First-principles data

r2SCAN meta-GGA predicts that Ca2CoCuN2 (space group Pmmm) has a unit cell volume (Z = 1) of 90.73 Å³ and a volume per atom of 15.12 Å³.
MS-B86bl predicts that Ir$_{10}$NiPt (space group No. 139) has a unit cell volume (Z = 2) of 331.0 Å³.
r2SCAN meta-GGA predicts that InCd₂Er (space group Cmcm, no. 63) has a unit cell volume of 369.1 Å³, a number of formula units Z of 4 and a volume per atom of 23.07 Å³.
HSE06+D3 gives AuLiS (space group No. 63) a unit cell volume (Z = 4) of 219.0 Å³ and a volume per atom of 18.25 Å³.
HSE06 hybrid DFT gives AsGa$_{2}$In$_{2}$Sb$_{3}$ (space group No. 156) a unit cell volume of 243.8 Å³ and a number of atoms in the cell of 8.
WC gives rock-salt tantalum carbide a unit cell volume of 88.10 Å³, a number of atoms in the cell of 8 and a volume per atom of 11.01 Å³.
PET-OMat-S (machine-learned potential) predicts that CuGa$_{2}$LiSe$_{4}$ (space group No. 121) has a unit cell volume of 368.6 Å³ and a number of atoms in the cell of 16.
r2SCAN meta-GGA gives SrTa2Os2 (space group I4/mmm) a unit cell volume of 211.7 Å³, a number of atoms in the cell of 10 and a volume per atom of 21.17 Å³.
PBE+D3 predicts that silver sulfide (space group No. 224) has a unit cell volume (Z = 2) of 157.7 Å³ and a volume per atom of 26.28 Å³.
r2SCAN+D3(BJ) gives TaVCdBr6 (space group Cm) a unit cell volume of 456.4 Å³ and a number of atoms in the cell of 18.
PET-OMAD-S (machine-learned potential) predicts that 15R-silicon carbide has a unit cell volume (hexagonal axes) of 310.5 Å³ and a number of atoms in the cell of 30.
DFT (PBEsol) gives YTaO4 (space group I41/amd) a unit cell volume (24 atoms) of 347.1 Å³ and a volume per atom of 14.46 Å³.
r2SCAN+U predicts that AsNiO$_{5}$Zn (space group No. 62) has a unit cell volume (Z = 4) of 375.4 Å³.
HSE06 hybrid DFT predicts that AlGaO$_{4}$Zn (space group No. 74) has a unit cell volume of 276.6 Å³ and a number of formula units Z of 4.
DFT (PBEsol) gives Ag$_{2}$AlSn (space group No. 123) a unit cell volume of 74.23 Å³ and a number of formula units Z of 1.
BEEF-vdW gives orthorhombic palladium monogermanide a unit cell volume of 135.8 Å³ and a number of atoms in the cell of 8.
GFN1-xTB (tight binding) predicts that copper(II) chloride (space group No. 225) has a unit cell volume (12 atoms) of 226.7 Å³.
r2SCAN meta-GGA gives HgSSeZn (space group No. 8) a unit cell volume of 387.2 Å³ and a number of formula units Z of 4.
r2SCAN meta-GGA gives AuGaHf (space group No. 187) a unit cell volume of 108.7 Å³, a number of atoms in the cell of 6 and a volume per atom of 18.12 Å³.
r2SCAN meta-GGA gives B$_{4}$Co$_{4}$Gd (space group No. 137) a unit cell volume of 174.8 Å³ and a number of formula units Z of 2.
r2SCAN+rVV10 predicts that Ag$_{2}$Br$_{6}$Zr (space group No. 148) has a unit cell volume (hexagonal axes, Z = 3) of 766.8 Å³.
r2SCAN meta-GGA predicts that A15 BiNb$_{3}$ has a unit cell volume of 153.3 Å³ and a number of formula units Z of 2.
DFT (PBE) gives AlO$_{7}$ScSi$_{2}$ (space group No. 5) a unit cell volume (22 atoms) of 236.1 Å³.
rev-vdW-DF2 predicts that BIn$_{2}$N$_{2}$Sb (space group No. 156) has a unit cell volume (Z = 2) of 208.2 Å³ and a volume per atom of 17.35 Å³.
GFN1-xTB (tight binding) gives Al$_{2}$AsP (space group No. 115) a unit cell volume of 85.79 Å³ and a number of formula units Z of 1.
r2SCAN meta-GGA predicts that LaPdZn11 (space group C2/m) has a unit cell volume (Z = 2) of 411.8 Å³.
r2SCAN+rVV10 gives Ba$_{6}$O$_{7}$Y (space group No. 148) a unit cell volume (hexagonal axes, Z = 3) of 820.7 Å³ and a volume per atom of 19.54 Å³.
r2SCAN+rVV10 predicts that CaO$_{6}$PbTe (space group No. 149) has a unit cell volume of 124.5 Å³ and a number of atoms in the cell of 9.
PET-OMat-S (machine-learned potential) gives Gd3Ga5O12 (space group Ia-3d) a unit cell volume (Z = 8) of 1960 Å³.
DFT (PBEsol) predicts that Rb2AgLiTe2 (space group P-4m2) has a unit cell volume (Z = 1) of 188.2 Å³ and a volume per atom of 31.38 Å³.
SevenNet-0 (machine-learned potential) predicts that Mn$_{7}$Ni (space group No. 47) has a unit cell volume (Z = 1) of 86.62 Å³ and a volume per atom of 10.83 Å³.
HISS gives GaOZr$_{2}$ (space group No. 8) a unit cell volume (8 atoms) of 125.6 Å³ and a volume per atom of 15.70 Å³.